Simulation summary

With TASK, we obtain for InLaZn2Si [#107] a density of states N(E) averaged over approximately EF ± 0.2 eV of 0.274 states/eV per atom.